Simulation summary

compound  symmetry  functional  result
BeCu$_{2}$SiS$_{4}$  I-42m, No. 121  DFT-r2SCAN  hole Frohlich coupling 0.508; hole polaron binding 31 meV; hole polaron mass 0.93 m_e; mean longitudinal polar phonon 61 meV
BaP10  Cmc21  DFT-r2SCAN  hole Frohlich coupling 1.36; hole polaron binding 17 meV; mean longitudinal polar phonon 12 meV